Calculated properties

Task: estimate the HISS result for CdVO3 (space group Cmcm).
Answer: volume of the conventional unit cell (20 atoms) 318.2 Å³

Task: estimate the PET-OMAD-S (machine-learned potential) result for WIr3 (space group Pmmn).
Answer: unit cell volume (Z = 2) 114.7 Å³